ScFe4B2 (Cmmm) was studied in r2SCAN, where its elastic stiffness constant C44 equals 95.5 GPa, its elastic stiffness constant C55 equals 200 GPa and its elastic stiffness constant C66 equals 98.3 GPa.